According to r2SCAN, CoAl2 [Fddd] has a magnetic moment of 0.0 μB per atom. According to r2SCAN+rVV10, CdTe4 [P3121] has a magnetic moment of 0.0 μB per atom. At the r2SCAN+U level, RbK2NpCl6 [P21/c] shows a magnetic moment of 0.4 μB per atom. According to r2SCAN+U, LiFeMoO4Cl [P21/m] has a magnetic moment of 0.0 μB per atom. According to PBEsol, LaMnNP [P4/nmm] has a magnetic moment of 0.4 μB per atom. At the r2SCAN+U level, Mg14MnTiO16 [Pmmm] shows a magnetic moment of 0.0 μB per atom. At the r2SCAN level, MnZn12 [Im-3] (in the unit cell of MnAl12) shows a magnetic moment of 0.3 μB per atom. According to r2SCAN+U, K2PuO2Cl4 [C2/m] has a magnetic moment of 0.2 μB per atom. At the r2SCAN level, Cs3Ag2YF9 [P-3m1] shows a magnetic moment of 0.1 μB per atom. At the r2SCAN level, Mn5Co3 [P4/mmm] shows a magnetic moment of 0.5 μB per atom. According to r2SCAN, Cu6CoGeS8 [F-43m] has a magnetic moment of 0.1 μB per atom. At the r2SCAN+rVV10 level, HoMnPS [Cmc21] (remark: 4f moments left out) shows a magnetic moment of 0.0 μB per atom. At the PBEsol level, AuMnS2 [P2/c] shows a magnetic moment of 0.5 μB per atom. At the r2SCAN+D4 level, Bi2Ge4Se7 [Cm] shows a magnetic moment of 0.0 μB per atom. According to r2SCAN+U, SrVF4 [C2/c] has a magnetic moment of 0.0 μB per atom. At the r2SCAN level, Cu6Si [Cmcm] shows a magnetic moment of 0.0 μB per atom.